Calculated properties

strontium rhodium aluminum silicide SrRhAlSi2 in I-4m2, No. 119 / r2SCAN meta-GGA / color coordinate L*: 74 / color coordinate a*: 2 / color parameter b*: -1 / C* (CIELAB color): 3
C9H7N7 in Pc, No. 7 / r²SCAN+rVV10 / bulk-to-shear modulus ratio: 2.63 / longitudinal sound velocity: 4.16 km s⁻¹ / S-wave velocity VS: 2.09 km s⁻¹ / Debye velocity: 2.34 km s⁻¹ / Debye temperature: 331 K / minimum lattice thermal conductivity κ_min: 1.0 W m-1 K-1
barium selenide BaSe3 in P-42_1m, No. 113, (001) facet, terminated by 2 Se, with Se beneath, from the bulk band edges / r²SCAN+rVV10 / E_vac − E_CBM: 4.7 eV
C9H12BIO5 in P-1, No. 2 / r²SCAN+rVV10 / hole effective mass mh* at 17° from the (001) normal: 1.6 m0 / hole effective mass mh* at 11° from [010]: 5.0 m0
Ni6OF11 in Amm2, No. 38 / r²SCAN+U / bulk-to-shear modulus ratio: 2.88 / longitudinal sound velocity: 6.13 km s⁻¹ / S-wave velocity VS: 2.99 km s⁻¹ / Debye velocity: 3.35 km s⁻¹ / Debye temperature: 448 K / minimum lattice thermal conductivity κ_min: 1.4 W m-1 K-1
YbI2 in P-3m1, at 300 K / r²SCAN+rVV10 / 50% thermal conductivity accumulation frequency: 29 cm⁻¹ / 90% thermal conductivity accumulation frequency: 53 cm⁻¹
zinc tin phosphide ZnSnP14 in Pnma, No. 62 / r2SCAN meta-GGA / main component Vzz of the EFG tensor at Zn: 2.63 ×10²¹ V/m² / electric field gradient asymmetry η at the zinc nucleus: 0.67 / absolute value of eQV_zz/h at the zinc nucleus: 7.76 MHz / maximum zinc nuclear quadrupole resonance (NQR) frequency: 2.17 MHz / main component Vzz of the EFG tensor at Sn: -19.7 ×10²¹ V/m² / electric field gradient asymmetry η at the tin nucleus: 0.19
cesium lithium neptunium selenide CsLiNpSe3 in Cmcm, No. 63 / r²SCAN+rVV10 / distance between the nearest lithium and selenium atoms: 2.52 angstrom / distance between the nearest neptunium and selenium atoms: 2.84 angstrom / distance between the nearest cesium and selenium atoms: 3.61 angstrom
ordered Zr0.5Ti0.5O2 in I4_1/a, No. 88, hole transport / HSE06+SOC / 900 K Seebeck coefficient when doped to 1e+18 carriers per cubic centimeter: 836 uV/K / 900 K Seebeck coefficient when doped to 1e+19 carriers per cubic centimeter: 638 uV/K / 900 K Seebeck coefficient when doped to 1e+20 carriers per cubic centimeter: 440 uV/K / 900 K Seebeck coefficient when doped to 1e+21 carriers per cubic centimeter: 248 uV/K
CuInTeS in I212121 / r²SCAN with spin-orbit coupling / electronic band gap (r2SCAN meta-GGA, SOC included): 0.15 eV
ordered Zr4CuAs0.5P0.5 in P4/m, No. 83, 2/2 superlattice / DFT (PBEsol) / DOS within ~0.4 eV of EF: 0.897 states/eV per atom
V3C2Si in P6_3/mmc, No. 194 / DFT (PBEsol) / lowest zone-centre optic mode frequency (negative when imaginary): 92.85 cm⁻¹ / ρab (phonon-limited, 300 K): 29.80 μΩ-cm / phonon-induced electrical resistivity in the c direction at 300 K: 90.04 μΩ-cm / λ: 0.667 / electron mean free path at 300 K: 2.963 nm
BaSr2GaO4F in I4/mcm, No. 140, chlorine-for-oxygen substitution / DD-RSH-CAM (remark: further charges may be stable) / E(+/-) - E_VBM: 6.30 eV / E_CBM - E(+/-): 1.13 eV
BaAg2SiS4 in I222, No. 23 / r²SCAN+rVV10 / bulk modulus: 52 GPa
Sc-Ni-Ga compound ScNi3Ga2 in P6/mmm, No. 191 / r2SCAN meta-GGA / number of 3d electrons per scandium atom in filled states: 1.8 / barycentre of the filled part of the Sc 3d band referenced to the Fermi energy: -2.17 eV / number of 3d electrons per nickel atom in filled states: 8.8 / barycentre of the filled part of the Ni 3d band referenced to the Fermi energy: -2.13 eV / number of 4s electrons per gallium atom in filled states: 1.2 / barycentre of the filled part of the Ga 4s band referenced to the Fermi energy: -7.40 eV
rubidium molybdenum telluride RbMo3Te3 in P6_3/m, No. 176 / r²SCAN+rVV10 / color coordinate L*: 69 / color coordinate a*: 0.00 / color parameter b*: -3 / C* (CIELAB color): 3